r²SCAN with HSE06 band edges predicts that Pr on Er's site in Er2HfS5 (space group Pnma) (in the growth that favours it most) has a formation energy (E_F = E_g/2) of 0.04 eV.